Simulation summary

CsTl2In3I6 in C2/m by r2SCAN+rVV10 => cesium 5p occupation number per atom 6.0, occupied Cs 5p band center relative to the valence band maximum -8.47 eV, thallium 6s occupation number per atom 1.9, occupied Tl 6s band center relative to the valence band maximum -4.90 eV, thallium 6p occupation number per atom 1.0, indium 5s occupation number per atom 1.9
CsNiPu2Se4 in Cmcm by r2SCAN+rVV10 => computed E_gap 0.0 eV
K2YbCdAs2 in P-4m2 by r2SCAN+rVV10 => Vzz at the K nucleus -0.38 ×10²¹ V/m², electric field gradient asymmetry η at the potassium nucleus 0.68, modulus of the potassium nuclear quadrupole coupling e²Qq/h 0.554 MHz, highest NQR transition frequency for K 0.298 MHz, Vzz at the Cd nucleus 4.35 ×10²¹ V/m², electric field gradient asymmetry η at the cadmium nucleus 0.00
amorphous Ge20As19Te61 by r2SCAN+rVV10 (remark: a learned potential made the glass) => harmonic phonon specific heat at 500 K 0.231 J/(g K), harmonic phonon specific heat at 600 K 0.232 J/(g K)